First-principles data

cubic TiTaW2 [F-43m] / DFT (PBEsol) / unit cell volume (Z = 4) 256.6 Å³
BaGeAs [P-6m2] / PET-MAD-S 1.6 (machine-learned potential) / cell volume 85.81 Å³ / number of formula units Z 1
Ca7Mg16BeF48 [Cm] / r2SCAN0 / unit cell volume (144 atoms) 1840 Å³ / volume per atom 12.78 Å³
tetragonal Cu3InSb2 [I4/mmm] / HSE06 hybrid DFT / conventional cell volume 238.6 Å³ / number of atoms in the cell 12
orthorhombic ordered CdS0.5Se0.5 [Pmc21] / PET-OMat-S+D3(BJ) (machine-learned potential) / conventional cell volume (8 atoms) 215.4 Å³
monoclinic Tl3LaNd2Te6 [C2/m] / r2SCAN+rVV10 / unit cell volume 872.4 Å³ / number of atoms in the cell 24
Cs3K3O2Br2 [Fmmm] / SevenNet-0+D3(BJ) (machine-learned potential) / cell volume V 1327 Å³ / number of formula units Z 4
CdSnO2 [P21/m] / PBE+D3(BJ) / volume of the unit cell 137.5 Å³ / number of formula units Z 2
cubic W2MnRu [Fm-3m] / HSE06 hybrid DFT / unit-cell volume 235.4 Å³ / number of atoms in the cell 16
rhombohedral ordered BaSi1.25Ge0.75 [R3] / HSE06 hybrid DFT / unit-cell volume (hexagonal axes, 36 atoms) 940.8 Å³
trigonal RbAgSiH6 [P312] / PBEsol+D3(BJ) / unit cell volume 116.0 Å³ / number of atoms in the cell 9 / volume per atom 12.88 Å³
rhombohedral MnPtF6 [R-3] / r2SCAN+U+rVV10 / unit cell volume (hexagonal axes, Z = 3) 304.3 Å³
Li4ON2 [Imm2] / r2SCAN meta-GGA / unit-cell volume (Z = 4) 260.7 Å³ / volume per atom 9.310 Å³
monoclinic SbSe2 [C2] / rev-vdW-DF2 / volume of the conventional unit cell 648.6 Å³ / number of formula units Z 8
tetragonal Ca4PbO5 [I4] / DFT (PBEsol) / volume of the conventional unit cell (20 atoms) 288.6 Å³
tetragonal W5Si3 [I4/mcm] / DFT (PBEsol) / conventional cell volume 453.9 Å³ / number of formula units Z 4 / volume per atom 14.18 Å³
trigonal Hf4CrC3P2 [P-3m1] / r2SCAN meta-GGA / unit cell volume (Z = 1) 138.9 Å³
Sn2SiGeO8 [P1] / SevenNet-0 (machine-learned potential) / volume of the unit cell (12 atoms) 225.9 Å³
tetragonal CuIn2Ga8 [P4/mmm] / r2SCAN meta-GGA / volume of the conventional unit cell 213.3 Å³ / number of formula units Z 1 / volume per atom 19.39 Å³
tetragonal Ca2FeO3Br [P4/nmm] / r2SCAN+rVV10 / unit cell volume 214.2 Å³ / number of atoms in the cell 14 / volume per atom 15.30 Å³
UReO6 [P-3] / r2SCAN meta-GGA / volume of the conventional unit cell 1035 Å³ / number of atoms in the cell 72
cubic HfCo2Ga [Fm-3m] / PET-OMat-S (machine-learned potential) / volume of the conventional unit cell (16 atoms) 218.2 Å³ / volume per atom 13.64 Å³
trigonal HfTi2C3 [P-3m1] / r2SCAN meta-GGA / volume of the conventional unit cell (6 atoms) 65.64 Å³ / volume per atom 10.94 Å³
monoclinic LiClO4·H2O [C2/c] / r2SCAN meta-GGA / volume of the unit cell 724.3 Å³ / number of formula units Z 8 / volume per atom 10.06 Å³